First-principles data

Calculations on Nb3GaSi5 (Cmcm, #63) with r²SCAN yield an average formation energy E_f for a vacancy set of -0.43 eV. With HSE06+SOC, we obtain for In7GaP8 (F-43m, #216) a S_undoped(900 K) of -446 μV K⁻¹. Calculations on BaNaAuF6 (C2) with GGA-PBEsol yield a formation energy of -2.30 eV atom⁻¹. Calculations on an Al-on-As antisite (AlAs) in aluminum arsenide (AlAs) with r2SCAN with HSE06 band edges yield a zero-phonon line (ZPL) for hole capture at q = -1 of 1.07 eV, a reorganization energy for hole capture by the q = -1 defect of 0.27 eV, a mean phonon energy ħω for hole capture at q = -1 of 37 meV, a lower bound on the HR factor for hole capture at charge -1 of 7.2, a classical hole capture barrier (q = -1) of 0.61 eV and a PL peak position for radiative hole capture by the -1 charge state of 0.80 eV. With GGA-PBEsol, we obtain for Ti3TaCo4Ga4 (Pmm2, #25) a net spin moment of 0.18 μ_B/atom. Calculations on YGa2Al (Cmcm, #63) with r²SCAN yield a bare Drude plasma energy of 3.55 eV, a lowest principal unscreened plasma frequency of 3.13 eV, an energy of the lowest plasmon mode of 14.37 eV, a plasmonic quality factor −ε1/ε2 at 633 nm of 0.06, a solar energy absorption of an opaque layer of 37 % and a light transmittance τv of a 10 nm layer of 15 %. Calculations on Sn2SbSe (P4/mmm, #123) with r2SCAN+rVV10 yield a mean atomic volume of 27.5 Å^3/atom. With r2SCAN+SOC, we obtain for mobile holes (h⁺) in C2H6KN4O4P (Fdd2, #43) (remark: The holes are so heavy that they may hop rather than move in bands, which the calculation assumes) a max. power factor/τ (T = 300 K) of 4.8 ×10¹⁰ W/(m K² s), a max. power factor/τ (T = 600 K) of 3.7 ×10¹⁰ W/(m K² s) and a max. power factor/τ (T = 900 K) of 3.5 ×10¹⁰ W/(m K² s).